Calculated properties

At the HSE06 hybrid DFT level, Ca3AsCl3 [Pm-3m] shows a computed band gap E_g of 2.72 eV.
At the r2SCAN meta-GGA level, LiCaYF6 [P-6] shows a computed band gap E_g of 8.83 eV.
At the HSE06 hybrid DFT level, BeIBr [Pmm2] shows a computed band gap E_g of 3.50 eV.
At the r2SCAN+rVV10 level, RbRe3Br10 [C2/m] shows a computed band gap E_g of 1.03 eV.
At the DFT (PBE) level, Zr4Ni5Sn4 [P-43m] shows a computed band gap E_g of 0.00 eV.
At the HSE06 hybrid DFT level, CdIn2Se4 [P-42m] shows a computed band gap E_g of 1.82 eV. In the lab, it shows a band gap of 1.61 eV (α, 83 K, indirect, photoconductivity).
According to DD-r2SCANH with spin-orbit coupling, ZnAlSbTe [R3m] has a computed band gap E_g of 1.95 eV.
At the r2SCAN meta-GGA level, CsRbMoO4 [P-3m1] shows a computed band gap E_g of 4.99 eV.